Simulation summary

Compound & Symmetry & Functional & Remark & Result \\
\hline
Li3 P6 Ru6 Zn2 & I4mm & r2SCAN & - & unit cell volume 504.2 Å³; number of atoms in the cell 34 \\
TaTiSi2 & R-3m & r2SCAN & - & conventional cell volume (hexagonal axes) 199.9 Å³; number of formula units Z 3; volume per atom 16.66 Å³ \\
TaMoS2Te2 & P3m1 & optB88-vdW & - & cell volume 138.2 Å³; number of formula units Z 1 \\
β-Na₃SbS₄ & - & r2SCAN & - & unit cell volume 367.8 Å³; number of formula units Z 2 \\
Bi1 Sb1 Se2 Te1 & R3m & PET-OMat-S+D3(BJ) (machine-learned potential) & - & unit cell volume (hexagonal axes) 437.6 Å³; number of atoms in the cell 15; volume per atom 29.17 Å³ \\
Ga2 In1 P3 & Cm & SevenNet-l3i5 (machine-learned potential) & - & conventional cell volume 542.7 Å³; number of formula units Z 4; volume per atom 22.61 Å³ \\
F6 Fr2 K1 Pb1 & Fm-3m & r2SCAN & - & unit cell volume 882.8 Å³; number of atoms in the cell 40 \\
LaNi & R-3m & HSE06 & - & cell volume V (hexagonal axes, Z = 6) 317.2 Å³ \\
Rh2 Sc1 Te2 Y1 & P-4m2 & r2SCAN & - & unit cell volume (Z = 1) 131.0 Å³; volume per atom 21.83 Å³ \\
La1 Si1 Tc1 & P4/nmm & r2SCAN & - & conventional cell volume (6 atoms) 131.8 Å³ \\
As1 Ga1 O4 & P2₁/c & r2SCAN & - & cell volume (12 atoms) 113.9 Å³ \\
Ba1 In2 O6 Pb1 & R-3 & HISS & - & unit cell volume (hexagonal axes, 30 atoms) 513.1 Å³ \\
Ga4 Sc1 Ti1 & I-4m2 & r2SCAN & - & cell volume (24 atoms) 395.8 Å³; volume per atom 16.49 Å³ \\
NiAl5 & C2/m & PET-OMat-S (machine-learned potential) & - & unit cell volume (Z = 2) 178.7 Å³; volume per atom 14.89 Å³ \\
Au1 V1 & P4/mmm & r2SCAN & not the ground state; doubtful & cell volume V 30.43 Å³; number of atoms in the cell 2; volume per atom 15.21 Å³ \\
Au4 Ba1 Rb2 & R-3m & r2SCAN & - & cell volume V (hexagonal axes, 21 atoms) 816.1 Å³ \\